First-principles data

We ran MACE-MPA-0 (machine-learned potential) on Cd5S3SeTe in R3m and found that its volume of the conventional unit cell (hexagonal axes) is 870.3 Å³ and its number of atoms in the cell is 30. When Sc2In intermetallic in P6_3/mmc is calculated with r2SCAN, the volume of the conventional unit cell (Z = 2) is 138.1 Å³. We ran r2SCAN on Ca2CuO2F2 in I4/mmm and found that its volume of the conventional unit cell is 173.6 Å³ and its number of formula units Z is 2. When W2SnMoS8 in P3m1 is calculated with rVV10, the volume of the conventional unit cell is 235.8 Å³ and the number of atoms in the cell is 12. We ran PBE on FeNiHg4 intermetallic in P6_222 and found that its volume of the conventional unit cell is 350.5 Å³ and its number of formula units Z is 3. When tetragonal perovskite PbTiO3 is calculated with r2SCAN, the volume of the conventional unit cell (5 atoms) is 65.26 Å³. When InSb2S4F in C2/m is calculated with r2SCAN+D3(BJ), the volume of the conventional unit cell (32 atoms) is 724.8 Å³ and the volume per atom is 22.65 Å³. When Sr3PdBi2 in Pnma is calculated with r2SCAN+rVV10, the volume of the conventional unit cell is 791.8 Å³ and the number of formula units Z is 4.